Calculated properties

At the DFT (PBEsol) level, Ba₃Ga₂O₆ (space group I4/mmm) shows a unit cell volume of 333.9 Å³ and a number of atoms in the cell of 22. At the r²SCAN+D3(BJ) level, WMo₃Se₈ (space group Pm) shows a unit cell volume of 252.0 Å³ and a number of formula units Z of 1. At the MACE-MPA-0 (machine-learned potential) level, MgSn₃O₄ (space group P4/mmm) (remark: doubtful: it relaxed to a cell whose proportions differ from the given one's by over 8%) shows a unit cell volume (8 atoms) of 152.9 Å³. At the WC level, Fe7InN2 (space group P4/mmm) shows a unit cell volume of 106.7 Å³ and a number of atoms in the cell of 10. According to MS-PBEl, Ta3NbCr2 (space group P4/mmm) has a cell volume of 93.70 Å³ and a number of formula units Z of 1. At the PBE+U level, GdWBC (space group Pnma) shows a unit-cell volume (16 atoms) of 232.2 Å³. According to SevenNet-l3i5+D3(BJ) (machine-learned potential), SeAs₂O₆F₂ (space group P3̄) has a cell volume V (11 atoms) of 161.5 Å³ and a volume per atom of 14.68 Å³. According to MACE-MPA-0 (machine-learned potential), Ru2GeTi (space group P4/mmm) has a unit-cell volume (Z = 1) of 56.43 Å³. At the MACE-MPA-0 (machine-learned potential) level, TaCoCuAl (space group P4mm) shows a volume of the conventional unit cell of 53.61 Å³ and a number of formula units Z of 1. According to DFT (r2SCAN), BaCaTi2O6 (space group Fm-3m) has a volume of the conventional unit cell of 484.9 Å³ and a number of atoms in the cell of 40. According to MACE-MPA-0 (machine-learned potential), Sc₂InAlO₆ (space group R3) has a volume of the unit cell (hexagonal axes) of 341.0 Å³, a number of formula units Z of 3 and a volume per atom of 11.37 Å³. According to DFT (PBEsol), Sc₆S₅ (space group C2/m) has a unit-cell volume (22 atoms) of 397.1 Å³. According to hybrid DFT (HSE06), V2FeW (space group P4/mmm) has a conventional cell volume of 51.99 Å³ and a number of atoms in the cell of 4. At the DFT (r2SCAN) level, Pd₆Ag₃Ge (space group P2₁/m) shows a unit cell volume (Z = 2) of 313.0 Å³. According to DFT (PBEsol), BeHgZnSe₃ (space group Imm2) has a cell volume V (Z = 2) of 267.5 Å³ and a volume per atom of 22.29 Å³. According to rigid-ion Morse (force field), polar orthorhombic ZrO₂ has a cell volume V (12 atoms) of 137.0 Å³ and a volume per atom of 11.41 Å³. According to DFT (r2SCAN), ZrMnCoSi (space group F4̄3m) has a unit cell volume of 207.7 Å³, a number of atoms in the cell of 16 and a volume per atom of 12.98 Å³. At the SevenNet-0 (machine-learned potential) level, TaCo₂In (space group Fm3̄m) shows a conventional cell volume of 234.7 Å³, a number of atoms in the cell of 16 and a volume per atom of 14.67 Å³. According to r²SCAN+rVV10, MgBe₂Se₃ (space group Cmc2₁) has a unit cell volume (24 atoms) of 473.5 Å³ and a volume per atom of 19.73 Å³. At the CHGNet 0.3.0+D3(BJ) (machine-learned potential) level, ZnSe (space group P3m1) shows a unit cell volume (20 atoms) of 453.4 Å³. At the r²SCAN+rVV10 level, TaB₃ (space group C2/m) shows a cell volume of 156.6 Å³ and a number of atoms in the cell of 16. At the DFT (r2SCAN) level, MnNiAs (space group F-43m) shows a unit-cell volume (12 atoms) of 176.3 Å³. According to r²SCAN+rVV10, La2MgSb4 (space group P-4m2) has a cell volume V of 213.8 Å³ and a number of atoms in the cell of 7. According to MACE-MPA-0 (machine-learned potential), ScIn₃GaN₅ (space group Imm2) has a conventional cell volume of 297.7 Å³ and a number of formula units Z of 2. According to MACE-MPA-0 (machine-learned potential), Pb2BiSb3O6S6 (space group P1) (remark: doubtful: it relaxed to a cell whose proportions differ from the given one's by over 8%) has a cell volume (18 atoms) of 380.0 Å³. According to DFT (r2SCAN), VZnGa2 (space group I-4m2) has a conventional cell volume of 114.1 Å³ and a number of atoms in the cell of 8. At the r²SCANh level, 2H-SiC (space group P6₃mc) shows a volume of the unit cell of 41.12 Å³ and a number of atoms in the cell of 4. At the DFT (r2SCAN) level, Nb₃W₃Mn₇ (space group R3m) shows a cell volume V (hexagonal axes) of 565.9 Å³ and a number of formula units Z of 3. At the DFT (r2SCAN) level, LaLiO₂ (space group R3̄m) shows a volume of the conventional unit cell (hexagonal axes, Z = 3) of 214.4 Å³. According to DFT (PBE), CaCdZn6S8 (space group P-42m) has a conventional cell volume of 353.8 Å³, a number of formula units Z of 1 and a volume per atom of 22.11 Å³. According to hybrid DFT (HSE06), CdZn₃Te₄ (space group Cm) has a unit cell volume of 488.6 Å³ and a number of atoms in the cell of 16. At the PET-OMat-S+D3(BJ) (machine-learned potential) level, InAl₂N₃ (space group Cm) shows a unit cell volume of 287.7 Å³ and a number of formula units Z of 4.